First-principles data

Crystal & System & Method & Average phonon linewidth-to-frequency ratio at room temperature from the r2SCAN+U Boltzmann transport equation with the mass of one element modified [%] & Fraction of κ$_{L}$ due to wave-like tunneling at room temperature from the r2SCAN+U Boltzmann transport equation with one element's atomic mass altered [%] & 4ph share of the total scattering rate of heat-carrying phonons at room temperature (r2SCAN+U phonon BTE, mass substitution on one element) [%] & Mean free path Λ$_{50}$ at which the normalised cumulative κ$_{lat}$ reaches 0.5 (r²SCAN+U BTE, one element's mass modified, T = 300 K) [nm] \\
\hline
R-phase FeBiO$_{3}$ & temperature: 300, mass of: Bi, mass: 87.6 & Boltzmann equation in r2SCAN+U, with Bi's mass set to 87.6 & 5.02 & 14.61 & 11.8 & 42.2 \\